Calculated properties

Crystal & Space group & Case & Theory & Remark & Result \\
\hline
lanthanum zirconate pyrochlore & - & (211) facet & r2SCAN & - & surface energy σ 1.7 J m-2 \\
tetragonal Br2Cl4Cs2U & I4/mmm & - & r²SCAN+U & - & modulus of the U atomic spin moment with SO coupling 1.73 Bohr magnetons; total spin mag. moment incl. SO coupling 1.88 μB per formula unit \\
orthorhombic La4Pd3Rh & Pmm2 & - & r2SCAN & - & La 5d partial density of states at the Fermi level per eV per La atom 0.81; La 4f partial density of states at the Fermi level per eV per La atom 0.073; Rh 4d partial density of states at the Fermi level per eV per Rh atom 0.19; Pd 4d partial density of states at the Fermi level per eV per Pd atom 0.092 \\
cubic F6SnTi & Fm-3m & - & DSH & - & calculated band gap Eg 6.4 eV \\
monoclinic antimony(III) phosphate & P21/m & hole carriers & HSE06 + spin-orbit coupling & - & thermoelectric power (TEP) at 900 K with doping of 1e+18 per cubic centimetre 725 uV/K; thermoelectric power (TEP) at 900 K with doping of 1e+19 per cubic centimetre 527 uV/K; thermoelectric power (TEP) at 900 K with doping of 1e+20 per cubic centimetre 332 uV/K; thermoelectric power (TEP) at 900 K with doping of 1e+21 per cubic centimetre 161 uV/K \\
monoclinic CuSc3Se & C2/m & - & r2SCAN & - & Sc 3d partial density of states at the Fermi level per eV per Sc atom 0.66; Cu 3d partial density of states at the Fermi level per eV per Cu atom 0.077; Se 4p partial density of states at the Fermi level per eV per Se atom 0.032 \\
monoclinic AgAuBaSiTe4 & C2 & - & HSE06 + spin-orbit coupling & - & intrinsic σ/τ at 300 K 0.00026 ×10¹⁸ per Ω m s; intrinsic σ/τ at 600 K 0.050 ×10¹⁸ per Ω m s; intrinsic σ/τ at 900 K 0.35 ×10¹⁸ per Ω m s \\
orthorhombic Ag5GaPd2 & Pbam & - & r2SCAN & - & cell volume per atom 16 Å³/atom \\
tetragonal Ga4LaPd3 & P4/mmm & - & r2SCAN & - & cell volume per atom 19 Å³/atom \\
trigonal O29P8W3 & P-3c1 & - & r²SCAN+rVV10 & - & nearest-neighbour P–O distance 1.44 Å; nearest-neighbour W–O distance 1.89 Å \\
monoclinic ClInLa2S4 & C2/m & - & r2SCAN & - & cell volume per atom 24 Å³/atom \\
monoclinic ordered Pb2GeTe0.5Se2.5 & C2/m & - & r2SCAN & - & E_form -0.4 eV/atom \\
tetragonal IrPdZn5 & P4/mmm & - & r2SCAN & - & unscreened intraband plasma energy 7.00 eV; lowest of the three principal unscreened plasma energies 6.35 eV; lowest plasmon frequency 13.46 eV; −ε1/ε2 at 633 nm 0.76; solar absorptance of an opaque sample 30 %; visible light transmission (VLT) through a 10 nm film 33 % \\
tetragonal Pt8V & I4/mmm & - & PBEsol & - & E_form -0.3 eV/atom \\
tetragonal IrNi4Pd3 & I4/mmm & - & r2SCAN & - & imaginary part of the interband dielectric function at 0.5 eV 137; imaginary part of the interband dielectric function at 0.75 eV 70; imaginary part of the interband dielectric function at 1 eV 49; imaginary part of the interband dielectric function at 1.25 eV 41; imaginary part of the interband dielectric function at 1.5 eV 33; imaginary part of the interband dielectric function at 2 eV 21 \\
monoclinic F2FeN2 & C2/m & - & r²SCAN+rVV10 & - & principal component of the electric field gradient at the iron site 12.9 ×10²¹ V/m²; asymmetry parameter η of the Fe EFG tensor 0.75; principal component of the electric field gradient at the nitrogen site -11.5 ×10²¹ V/m²; asymmetry parameter η of the N EFG tensor 0.00; magnitude of the N quadrupole coupling constant 5.69 MHz; maximum nitrogen nuclear quadrupole resonance (NQR) frequency 4.27 MHz \\
amorphous O75W25 & - & point defect Ti_W & HSE06 & this method failed its lab check; a learned potential made the glass; the carrier often lies away from the defect & CTL standard deviation across sites, (-2/-3), relative to E_VBM 0.26 eV \\
Th2Te3Se & P21/m & (100) surface & r²SCAN+rVV10 & - & surface IP 5.6 eV \\
orthorhombic PtRbS3U & Cmcm & - & r2SCAN & - & μ_0M_s 0.11 T; electron spin polarisation at εF 39 % \\
tetragonal Al2BInN4 & P-42m & at 7.5 GPa & PET-OMAD-S+D3(BJ) (machine-learned potential) & - & cell volume per atom 10 Å³/atom \\
WN2 & Fd-3m & holes & HSE06 + spin-orbit coupling & - & maximum power factor per unit relaxation time (PF/τ) at 300 K 40 ×10¹⁰ W/(m K² s); maximum power factor per unit relaxation time (PF/τ) at 600 K 69 ×10¹⁰ W/(m K² s); maximum power factor per unit relaxation time (PF/τ) at 900 K 87 ×10¹⁰ W/(m K² s) \\
orthorhombic AlSi3Ti2 & Amm2 & - & r2SCAN & - & Ti 3d orbital occupancy per atom 3.2; centroid of the occupied Ti 3d PDOS (EF = 0) -2.05 eV; Al 3p orbital occupancy per atom 2.1; centroid of the occupied Al 3p PDOS (EF = 0) -4.51 eV; Si 3p orbital occupancy per atom 2.9; centroid of the occupied Si 3p PDOS (EF = 0) -3.92 eV \\
orthorhombic AsGeMo & Pnma & - & HSE06 & - & cell volume per atom 16 Å³/atom \\
rhombohedral ordered Ga0.25Al1.75O3 & R-3 & point defect N_O, site 18f at 0.0 0.16 0.25, in the growth that favours it most & r²SCAN with HSE06 band edges & - & energy of formation for net charge +3 with the electron chemical potential at the VBM -0.20 eV; energy of formation for net charge +1 with the electron chemical potential at the VBM 1.83 eV; energy of formation for net charge 0 with the electron chemical potential at the VBM 3.10 eV; energy of formation for net charge -1 with the electron chemical potential at the VBM 6.10 eV \\